When orthorhombic BaCa3SbTe2Cl (space group Immm) is calculated with r2SCAN+D4, the hole mass (harmonic mean over directions) is 0.359 m_e.